Computed values

Task: estimate the LDA result for LaSn6Y (#225) (remark: doubtful: it includes the strain energy of another functional's geometry).
Answer: energy of mixing from LaSn3 and YSn3 in the Pm-3m structure 6.361 meV/atom